First-principles data

compound, symmetry, case, theory, result
Zr3TiN4, R-3m, -, anisotropic Eliashberg theory in r²SCAN, "anisotropic Eliashberg T_c (r2SCAN, with any spin-orbit correction) 13.7 K"
Sc4Ni2PdZn, R-3m, -, r2SCAN meta-GGA, K_0 108 GPa
Pd8Ga2Bi, C2/m, -, r2SCAN meta-GGA, average interband dielectric loss factor ε″ over the 800–2500 nm band 36
Cu2MgGeTe4, I-42m, -, HSE06 hybrid DFT, computed E_gap 0.98 eV
BaAuSn, P63/mmc, -, SG4, electronic density of states near the Fermi level (within about 0.2 eV) 1.102 states/eV per atom; ΔE (vs. P-6m2 phase) 28.28 meV per atom
Ca2CdTe3, P-3m1, -, r2SCAN meta-GGA, lowest optical phonon frequency at Γ (imaginary shown as negative) 53.75 1/cm; mean high-frequency relative permittivity 7.287; static refractive index n(0) averaged over directions 2.699
RhPd3Zn4, P4/mmm, -, HSEsol, computed E_gap 0.00 eV
Ir(111) on SnO2(101) (rutile structure), -, -, r²SCAN+rVV10 with HSE06 band edges, Φ_Bn 0.38 eV
O'-form P2O5, -, -, r²SCAN+rVV10, specific heat capacity at constant volume c_V (T = 298 K) 0.727 J/g·K
C10H10Br2Cl4CuN2, C2/c, -, HSE06 hybrid DFT, largest sphere-integrated Cu moment magnitude 0.67 μ_B
PtSnSe4, C2/m, hole transport, HSE06 + spin-orbit coupling, peak relaxation-time-normalized power factor at room temperature 3.3 ×10¹⁰ W/(m K² s); peak relaxation-time-normalized power factor at 600 K 10 ×10¹⁰ W/(m K² s); peak relaxation-time-normalized power factor at 900 K 20 ×10¹⁰ W/(m K² s)
BaSrAg2O8, P1, -, MN15, computed E_gap 4.10 eV